Within r2SCAN meta-GGA, Y3Rh9Sn3B2 in P-62m is found to have a nearest neighbours (Rh–B) of 2.26 Å, a nearest neighbours (Rh–Sn) of 2.68 Å and a nearest neighbours (Y–Rh) of 2.87 Å.
Sr4CaGe3 in I4/mcm was studied in r2SCAN meta-GGA, where its field gradient Vzz (Sr) equals 4.37 ×10²¹ V/m², its field gradient's asymmetry (Sr) equals 0.20, its quadrupole coupling size (Sr) equals 32.2 MHz, its highest NQR line (Sr) equals 5.36 MHz, its field gradient Vzz (Ca) equals 4.82 ×10²¹ V/m² and its field gradient's asymmetry (Ca) equals 0.00.
cubic Ni2AuBi in No. 216 was studied in MACE-MPA-0 (machine-learned potential), where its formation energy equals 0.31 eV/atom.
tetragonal Hf3TiC2N2 in No. 123 was studied in r2SCAN+SOC, where its formation energy equals -1.54 eV/atom.
Within r2SCAN meta-GGA, rhombohedral Tb(HCO2)3 (11-20) in No. 160 (O termination above H, C and O, from the bulk band edges) (remark: 4f levels left out) is found to have a surface electron affinity of 2.15 eV.
Within rVV10, HfSn3S3Se5 in P3m1 is found to have a lowest optical phonon at the zone centre (negative if imaginary) of 14.76 cm⁻¹.
non-crystalline Si0.77C0.23 (2.157 g/cc) was studied in r2SCAN+rVV10 (remark: a learned potential made the glass), where its Young's modulus equals 109.587 GPa, its mean bond length equals 2.187 Å, its formation energy equals 0.346 eV/atom and its pressure equals -5.382 GPa.
PtGeSi in F-43m was studied in TM, where its theoretical band gap equals 0.00 eV.
Hole carriers in orthorhombic ordered Sn0.75Ge0.25O2 in No. 71 was studied in r2SCAN + spin-orbit coupling, where its Seebeck coefficient at 300 K (doping 1e+18 per cm³) equals 544 μV/K, its Seebeck coefficient at 300 K (doping 1e+19 per cm³) equals 347 μV/K, its Seebeck coefficient at 300 K (doping 1e+20 per cm³) equals 164 μV/K and its Seebeck coefficient at 300 K (doping 1e+21 per cm³) equals 50 μV/K.
Within r2SCAN meta-GGA, monoclinic Bi2(SO4)3 in No. 15 is found to have a mean on site force constant (Bi) of 155 N/m, a mean on site force constant (S) of 1182 N/m and a mean on site force constant (O) of 346 N/m.
Within HSE06+D3, cubic Be4PoTe3 in No. 215 is found to have a magnetic moment of 0.00 μB/atom.
orthorhombic La2Mg4RuPt in No. 38 was studied in r2SCAN meta-GGA, where its bulk modulus equals 56 GPa.
hexagonal La3ZnGaSe7 in No. 173 was studied in r2SCAN+rVV10, where its bulk over shear modulus equals 2.08, its longitudinal sound speed equals 3.84 km/s, its transverse sound speed equals 2.08 km/s, its mean sound speed equals 2.32 km/s, its Debye temperature equals 233 K and its minimum lattice thermal conductivity equals 0.51 W/(m K).
Ba2CdSb2 in Cmc21 was studied in HSEsol, where its theoretical band gap equals 0.97 eV.
Within r2SCAN+rVV10, amorphous Al65Ca19Si16 oxynitride with 38% N (remark: a learned potential made the glass) is found to have an electronic dielectric constant of 3.33 and a static dielectric constant of 9.58.
tetragonal Ti5FeSb2 in No. 140 was studied in r2SCAN meta-GGA, where its density equals 6.43 g/cm³, its energy above competing phases equals 31 meV/atom, its cohesive energy equals 4.59 eV/atom and its states at Fermi level equals 0.92 per eV per atom.